First-principles data

We ran HISS on AlAg2 (010) in P21/m (8.9-Å-thick slab) and found that its theoretical energy band gap is 0.00 eV. We ran r2SCAN on V5Te4 in I4/m (remark: doubtful: the cells may be in different spin or electronic states, so their differences needn't come from the stated change) and found that its total magnetic moment per atom is 0.11 Bohr magnetons per atom. When negative charge carriers (e⁻) in AlSiSe in R-3m is calculated with HSE06 with spin–orbit coupling, the Seebeck coefficient α for a doping density of 1e+18/cm³ at 600 K is -624 μV/K, the Seebeck coefficient α for a doping density of 1e+19/cm³ at 600 K is -426 μV/K, the Seebeck coefficient α for a doping density of 1e+20/cm³ at 600 K is -233 μV/K and the Seebeck coefficient α for a doping density of 1e+21/cm³ at 600 K is -74 μV/K. We ran r2SCAN on BaGa2AlGe in Imm2 and found that its 450 nm reflectance is 61 %, its 550 nm reflectance is 60 %, its 633 nm reflectance is 59 % and its 650 nm reflectance is 59 %.